DFT results

1. Ni4Cu7Zn in P63: DFT-r2SCAN cell volume V 268.1 Å³, number of atoms in the cell 24
2. Na2TmTl5 in P4/mmm: DFT-r2SCAN cell volume V (Z = 1) 219.8 Å³, volume per atom 27.48 Å³
3. BaTa2O6 in Pbam: DFT-HSE06 cell volume V (18 atoms) 249.5 Å³
4. PtCu2 in I41/amd: r2SCAN+SOC cell volume V 307.6 Å³, number of formula units Z 8
5. MgScTe2I in I-4m2: DFT-PBEsol cell volume V (10 atoms) 336.5 Å³
6. Y2SiO5 in C2/c: DFT-r2SCAN cell volume V (96 atoms) 1364 Å³
7. CuMg3SbF5 in P4/nbm: r2SCAN+rVV10 cell volume V (20 atoms) 272.2 Å³
8. TaNb2W3 in P2/m: DFT-PBEsol cell volume V 98.67 Å³, number of atoms in the cell 6
9. ScAlN2 in P3m1: DFT-r2SCAN cell volume V (8 atoms) 99.07 Å³
10. Cr4AlB4 in Immm: DFT-PBEsol cell volume V (18 atoms) 157.5 Å³
11. In5N2P2As in Imm2: DFT-r2SCAN cell volume V 430.8 Å³, number of atoms in the cell 20
12. LiNbO3 in Pnma: SevenNet-l3i5 (machine-learned potential) cell volume V (Z = 4) 217.9 Å³
13. Ti2BeP in Pmn21: DFT-r2SCAN cell volume V (Z = 2) 104.6 Å³, volume per atom 13.07 Å³
14. KAgSe in P4/nmm: DFT-r2SCAN cell volume V (6 atoms) 156.4 Å³, volume per atom 26.06 Å³
15. Ge3TeSe2 in Cm: r2SCAN+D4 cell volume V 299.9 Å³, number of formula units Z 2
16. InAlP2 in Cm: r2SCAN+rVV10 cell volume V 545.7 Å³, number of formula units Z 6
17. BeMg4S3Te2 in R3m: r2SCAN+D3(BJ) cell volume V (hexagonal axes) 735.6 Å³, number of atoms in the cell 30
18. Ga4BN4Sb in R3m: DFT-r2SCAN cell volume V (hexagonal axes) 402.0 Å³, number of atoms in the cell 30
19. ZrTiRh in Imma: DFT-r2SCAN cell volume V 209.4 Å³, number of atoms in the cell 12
20. KScZr2O6 in I-42m: MACE-MPA-0 (machine-learned potential) cell volume V (Z = 2) 267.0 Å³
21. Nb5W3 in R32: HISS cell volume V (hexagonal axes, 24 atoms) 417.8 Å³, volume per atom 17.41 Å³
22. TaW2MoP4 in P3m1: DFT-r2SCAN cell volume V 118.1 Å³, number of formula units Z 1
23. NbNi4 in I4/m: rev-vdW-DF2 cell volume V (10 atoms) 118.8 Å³, volume per atom 11.88 Å³
24. K2Pd(IO3)6 in R-3: DFT-r2SCAN cell volume V (hexagonal axes) 1247 Å³, number of formula units Z 3
25. LiCa2ICl3F in P-1: r2SCAN+rVV10 cell volume V (16 atoms) 460.3 Å³
26. TaMoCo5Pt in P4/mmm: DFT-PBEsol cell volume V 96.38 Å³, number of atoms in the cell 8
27. Ce3GeTe2 in C2/m: r2SCAN+rVV10 cell volume V 762.5 Å³, number of atoms in the cell 24
28. CdSn3O4 in P4mm: rev-vdW-DF2 cell volume V (Z = 1) 144.2 Å³, volume per atom 18.03 Å³
29. Ir2In3 in P-3m1: MS-PBEl cell volume V (5 atoms) 96.61 Å³
30. Mn2FeZn in P4/mmm: vdW-DF-cx cell volume V (Z = 1) 46.69 Å³
31. Cd3Hg2Se3S2 in Cm: DFT-HSE06 cell volume V (20 atoms) 556.0 Å³, volume per atom 27.80 Å³
32. LiPd2Si in Fm-3m: DFT-PBEsol cell volume V 202.7 Å³, number of formula units Z 4, volume per atom 12.67 Å³